Computed values

DFT (r2SCAN) run on Gd2CuZnAs2O2 in P-4m2 finished: ⟨q_Bader⟩(Gd) = 2.04 e, ⟨q_Bader⟩(Cu) = 0.18 e, ⟨q_Bader⟩(Zn) = 0.52 e, ⟨q_Bader⟩(As) = -1.03 e, ⟨q_Bader⟩(O) = -1.36 e
r2SCAN+U+rVV10 run on (NH4)2TiF5 in Pnma finished: ⟨q_Bader⟩(N) = -1.16 e, ⟨q_Bader⟩(H) = 0.51 e, ⟨q_Bader⟩(Ti) = 2.19 e, ⟨q_Bader⟩(F) = -0.79 e
DFT (r2SCAN) run on strontium palladium phosphide (SrPd3P) in P4mm finished: ⟨q_Bader⟩(Sr) = 1.44 e, ⟨q_Bader⟩(Pd) = -0.39 e, ⟨q_Bader⟩(P) = -0.27 e
r2SCAN+rVV10 run on thallium indium tin chloride (Tl2InSn2Cl7) in Imm2 finished: ⟨q_Bader⟩(Tl) = 0.72 e, ⟨q_Bader⟩(In) = 0.83 e, ⟨q_Bader⟩(Sn) = 1.30 e, ⟨q_Bader⟩(Cl) = -0.70 e